Computed values

r2SCAN gives interstitial sodium (Na_{i}) in Mg2InSbN4 (space group Pmn2_1) a volume that one added Na atom takes up of 13.7 Å³ and a change of the cell's net moment with one Na atom added of 0.00 μB.